Computed values

Be₃MoN₃ (Cmcm) was studied in r²SCAN, where its volume of the conventional unit cell equals 282.8 Å³ and its number of atoms in the cell equals 28.
Bi₅SbSe₄Te₅ (Cm) was studied in LDA, where its cell volume V equals 903.0 Å³ and its number of formula units Z equals 2.
KLi2F3 (Immm) was studied in BLYP, where its conventional cell volume equals 147.3 Å³, its number of atoms in the cell equals 12 and its volume per atom equals 12.28 Å³.
Within GGA-PBEsol, rock-salt CV (Fm3̄m) is found to have a cell volume of 69.72 Å³, a number of atoms in the cell of 8 and a volume per atom of 8.715 Å³.
α-O₂Te was studied in r²SCAN+D4, where its volume of the conventional unit cell (12 atoms) equals 176.6 Å³.
AsBrNa₄ (I4/mmm) was studied in GGA-PBE, where its conventional cell volume (12 atoms) equals 348.1 Å³ and its volume per atom equals 29.00 Å³.
Within HSE, Ga₂HgV₂Zn₃ (Fmmm) is found to have a unit cell volume of 476.2 Å³ and a number of atoms in the cell of 32.
K₂LiP (Cmcm) was studied in MS1, where its unit cell volume equals 448.3 Å³ and its number of formula units Z equals 4.
perovskite NiO₃Sm (Pnma) was studied in r²SCAN+U, where its cell volume equals 219.0 Å³ and its number of atoms in the cell equals 20.
F₆ScY (P2₁/m) was studied in r²SCAN, where its cell volume V (80 atoms) equals 915.2 Å³.
Cd₂HgLa₄Si₄Zn (C2) was studied in r²SCAN, where its cell volume V (24 atoms) equals 586.5 Å³.
Cu₂InO₂ScTe₂ (P4mm) was studied in MS0, where its unit-cell volume equals 141.3 Å³ and its number of atoms in the cell equals 8.
AlAs₂Mn (P3m1) was studied in r²SCAN, where its volume of the unit cell equals 83.44 Å³ and its number of formula units Z equals 1.
Within MACE-MPA-0 (machine-learned potential), HfPbRh (Pnma) is found to have a volume of the conventional unit cell of 249.2 Å³, a number of atoms in the cell of 12 and a volume per atom of 20.77 Å³.
GaPd (Pm3̄m) was studied in r²SCAN, where its unit-cell volume equals 29.13 Å³ and its number of atoms in the cell equals 2.
Within rev-vdW-DF2, BaCu (R3̄m) is found to have a unit cell volume (hexagonal axes, Z = 6) of 413.4 Å³.
cubic PbTiO3 (Pm-3m) was studied in r²SCAN, where its unit cell volume equals 61.11 Å³ and its number of formula units Z equals 1.
PtCu2Al (P-3m1) was studied in PET-MAD-S 1.6 (machine-learned potential), where its cell volume V (Z = 1) equals 53.86 Å³ and its volume per atom equals 13.47 Å³.
Within GFN1-xTB (tight binding), Si4Ge2CSn (P3m1) is found to have a conventional cell volume (8 atoms) of 161.5 Å³ and a volume per atom of 20.19 Å³.
Within PET-OMAD-S (machine-learned potential), N₃Ti₂Zr₄ (Cm) is found to have a cell volume of 257.6 Å³ and a number of atoms in the cell of 18.
N₆Sc₅Y (C2/m) was studied in GGA-PBE, where its volume of the conventional unit cell equals 290.2 Å³ and its number of formula units Z equals 2.
Within r²SCAN+rVV10, Br₃DySm (C2/m) is found to have a unit cell volume of 600.4 Å³, a number of formula units Z of 4 and a volume per atom of 30.02 Å³.
Within PET-OMAD-S (machine-learned potential), As₂Sr₃ (P3̄m1) is found to have a volume of the unit cell (Z = 1) of 157.6 Å³.
F₆HgPd (R3̄) was studied in SevenNet-l3i5+D3(BJ) (machine-learned potential), where its conventional cell volume (hexagonal axes, Z = 3) equals 343.0 Å³ and its volume per atom equals 14.29 Å³.